DFT results

Formula; Symmetry; Case; Functional; Remark; Result
Mo1 Pt2; Immm; -; PBEsol + spin-orbit coupling; -; "superconducting critical temperature Tc at μ* = 0.10 1.2 K; superconducting critical temperature Tc at μ* = 0.16 0.23 K"
Br1 F2 Pu1; Cmcm; -; r2SCAN; -; "calculated minimum direct energy gap 0.73 eV; calculated band gap in the presence of spin-orbit coupling 0.56 eV"
CdClI; P2/m; -; PBEsol+D3; -; ΔE relative to the C2/m configuration 5.096 meV per atom
P4mm BaTiO3(110) on R3c BiFeO3(11-20); -; -; r2SCAN+rVV10 with HSE06 band edges; -; "valence band offset ΔEv (positive if lower in the substrate) -0.51 eV; conduction band offset ΔEc (positive if lower in the substrate) -0.61 eV"
C4 Nb1 Zr3; Pm-3m; (100) face; r2SCAN; -; surface energy σ 1.60 J/m^2
NdIr2; Fd-3m; slab: large; RPBE; −1.00 eV on another face; energy of nitrogen adsorption with the revised Perdew–Burke–Ernzerhof (RPBE) functional -0.60 eV
FeTa2Ga2; P4/mbm; -; PET-OMat-S (machine-learned potential); -; lowest Γ-point phonon frequency excluding acoustic modes (imaginary reported as negative) -91.24 cm^-1
La1 Se5 Sn1 Sr2; Cmc21; 119Sn Mössbauer spectrum; r2SCAN+rVV10; -; "Sn Mössbauer isomer shift with respect to CaSnO3 or SnO2 2.78 mm/s; ΔEQ(Sn) -1.42 mm/s; Sn-site Vzz 15.1 ×10²¹ V/m²; EFG asymmetry (Sn) 0.94"
orthorhombic P (010) covered by monoclinic Pt3Si (10-1); -; -; r2SCAN+rVV10 with HSE06 band edges; this method failed a lab check: a barrier's change between two metals on one substrate; "electron barrier height 0.207 eV; hole barrier height 0.186 eV"
Ba1 La2 Mg3; P4/mmm; ε_[110] = -3%, uniaxial; r2SCAN; -; lowest Γ-point phonon frequency excluding acoustic modes (imaginary reported as negative) 56.68 cm^-1
Au4 Mg2 Zn1; C2/m; -; r2SCAN; -; "mean Mg Bader volume 5.9 Å^3; mean Au Bader volume 26.3 Å^3; mean Zn Bader volume 12.2 Å^3"
Hf2ZrGeO8; I-42m; -; r2SCAN; -; "single-axis rms displacement u_rms (Hf, 298 K) 0.067 angstrom; single-axis rms displacement u_rms (Zr, 298 K) 0.063 angstrom; single-axis rms displacement u_rms (Ge, 298 K) 0.063 angstrom; single-axis rms displacement u_rms (O, 298 K) 0.081 angstrom"